Calculated properties

When Rb2Au2TiS4 [P4_2/mcm, no. 132] is calculated with r²SCAN+rVV10, the theoretical least direct gap is 1.64 eV and the theoretical band gap with spin-orbit coupling is 1.27 eV.
When Mg2RhZn6 [P4_2/mnm, no. 136] is calculated with r2SCAN, the interband ε2 (0.5 eV) is 97, the interband ε2 (0.75 eV) is 52, the interband ε2 (1 eV) is 36, the interband ε2 (1.25 eV) is 32, the interband ε2 (1.5 eV) is 34 and the interband ε2 (2 eV) is 20.
We ran PBEsol on SnSi3 [P-4m2, no. 115] (ε_[100] = +1.5%, uniaxial) and found that its volume is 23 Å³ per atom.
When Sr2Au5Zn2 [P4/mmm, no. 123] is calculated with r2SCAN, the states at the Fermi level per eV per atom of its element (Sr 4d) is 0.38, the states at the Fermi level per eV per atom of its element (Au 5d) is 0.040 and the states at the Fermi level per eV per atom of its element (Zn 3d) is 0.007.
We ran r2SCAN on Ga2AlP2Sb [I-4m2, no. 119] (at a pressure of 1.5 GPa) and found that its lattice constant a is 4.000 Å, its lattice constant c is 16.87 Å, its density is 4.308 g/cm³, its mean distance to the nearest neighbour is 2.416 Å, its shortest distance from Sb to its first shell of neighbours is 2.572 Å and its longest distance from Sb to its first shell of neighbours is 2.572 Å.
We ran HSE06 on RbGeVBr6 [P312, no. 149] and found that its theoretical band gap is 1.6 eV.
When InAl2NAs2 [Imm2] is calculated with PET-OMat-S (machine-learned potential), the lowest optical phonon at the zone centre (negative if imaginary) is 96.03 cm⁻¹.
When Ag2ZnFeF7 [Imma] is calculated with r²SCAN+U, the largest spin moment within a sphere is 4.06 μB, the mean spin splitting in the top 1 eV of filled states is 0.004 eV, the mean spin splitting in the bottom 1 eV of empty states is 0.005 eV and the best other order less best altermagnet is 0.5 meV per magnetic atom.
We ran r2SCAN on ZnTi5N6 [C2/m] and found that its mean Bader charge (Zn) is 1.22 e, its mean Bader charge (Ti) is 1.89 e and its mean Bader charge (N) is -1.78 e.
We ran r²SCAN+rVV10 on amorphous Sn51Ga39Zn10 oxide (remark: a learned potential made the glass; this method failed its lab check; its conductivities tend to be low) and found that its Allen-Feldman thermal conductivity (600 K) is 0.944 W/(m K).
When Tl2MnCrS4 [Fddd] is calculated with r²SCAN+rVV10, the energy above hull is 118 meV/atom, the cohesive energy is 3.71 eV/atom, the density is 5.39 g/cm³ and the formation energy with spin-orbit coupling is -0.641 eV/atom.
We ran r2SCAN on filled skutterudite YRu4P12 and found that its field gradient's asymmetry (P) is 0.60.
We ran r2SCAN on Cu2PS4 [I-42m, no. 121] and found that its permittivity at 633 nm (ε1) is 3.9 and its permittivity at 633 nm (ε2) is 2.3.
We ran PBEsol on BaSrZn4 [P6/mmm, no. 191] and found that its lowest optical phonon at the zone centre (negative if imaginary) is 62.02 cm⁻¹, its resistivity from phonons at 300 K (in the basal plane) is 37.08 μΩ cm, its resistivity from phonons at 300 K (along c) is 82.04 μΩ cm, its electron-phonon coupling constant λ is 0.891 and its electrons' mean free path at 300 K is 3.709 nm.
When SrMg2SbBi [P3m1, no. 156] is calculated with PBEsol, the theoretical band gap is 0.8 eV.
We ran r²SCAN shifted to the HSE06 gap on Ac2ZnTiO6 [P4mm, no. 99] and found that its refractive index at 589 nm (across c) is 2.20 and its refractive index at 589 nm (along c) is 2.13.
When n-type conduction in La2MgPtO6 [P2_1/c, no. 14] is calculated with r²SCAN + spin-orbit coupling, the Seebeck coefficient at 900 K (doping 1e+18 per cm³) is -789 μV/K, the Seebeck coefficient at 900 K (doping 1e+19 per cm³) is -590 μV/K, the Seebeck coefficient at 900 K (doping 1e+20 per cm³) is -392 μV/K and the Seebeck coefficient at 900 K (doping 1e+21 per cm³) is -196 μV/K.
When V4Zn5 [I4/mmm, no. 139] is calculated with r2SCAN, the mean phonon frequency (V) is 218 cm-1 and the mean phonon frequency (Zn) is 153 cm-1.
When Y2Zn5Ge [Cmcm, no. 63] is calculated with r2SCAN, the theoretical band gap is 0.0 eV.
We ran r2SCAN on GaAl3P2As2 [Pmm2] (at 6 GPa) and found that its longest distance from Al to its first shell of neighbours is 2.391 Å and its change in volume is -6.141 %.
When Li3TaSeS3 [R3m] is calculated with r²SCAN+rVV10, the electron effective mass is 1.80 electron masses.
We ran r²SCAN+U on Sr2Pb2CuFeO6 [Pmc2_1, no. 26] and found that its electrons per atom (filled shells, Pb 6s) is 1.7, its band centre from the valence band top (filled shells, Pb 6s) is -7.01 eV, its electrons per atom (filled shells, Pb 6p) is 1.3, its band centre from the valence band top (filled shells, Pb 6p) is -3.59 eV, its electrons per atom (filled shells, Cu 3d) is 9.6 and its band centre from the valence band top (filled shells, Cu 3d) is -2.12 eV.
When CaCu5-type YCu5 is calculated with r2SCAN, the formation energy is -0.2 eV per atom.
We ran r²SCAN + spin-orbit coupling on V6NiGa [Pm-3] and found that its spin magnetisation is 0.32 T.
When Sb4Te3Se3 [Cm] is calculated with r2SCAN, the electronic permittivity by r2SCAN is 28.07.
When rock-salt CsF [Fm-3m] is calculated with LAK, the formation energy is -2.9 eV per atom. As measured, it has a formation enthalpy of -553.5 kJ/mol (cubic, 298 K).
We ran r2SCAN on Rh2VIn [P4/mmm] and found that its electrons per atom (filled shells, In 5p) is 2.2 and its band centre from the Fermi level (filled shells, In 5p) is -4.11 eV.
We ran PBEsol on K2CdGeSe4 [I-4, no. 82] (remark: without LO-TO splitting) and found that its highest zone-center phonon is 270 cm⁻¹.
When Sc2ZrPt [Cmcm, no. 63] is calculated with r2SCAN, the nearest neighbours (Sc–Pt) is 2.72 Å and the nearest neighbours (Zr–Pt) is 2.79 Å.
When SrLaCuIn [F-43m, no. 216] is calculated with r2SCAN, the density of states within about 0.2 eV of the Fermi level is 0.707 states/eV per atom, the mean Fermi velocity is 4.268 10⁵ m/s, the Drude plasma energy (mean over directions) is 4.055 eV and the resistivity times mean free path, ρλ (mean over directions) is 15.67 10⁻¹⁶ Ω m².
We ran r2SCAN on TaSeO5 [P1, no. 1] and found that its bulk over shear modulus is 1.84, its longitudinal sound speed is 3.54 km/s, its transverse sound speed is 1.99 km/s, its mean sound speed is 2.21 km/s, its Debye temperature is 264 K and its minimum lattice thermal conductivity is 0.67 W/(m K).
When CaPtAl3 [Pnma, no. 62] is calculated with r2SCAN, the states at the Fermi level per eV per atom of its element (Ca 3d) is 0.26, the states at the Fermi level per eV per atom of its element (Pt 5d) is 0.14 and the states at the Fermi level per eV per atom of its element (Al 3p) is 0.26.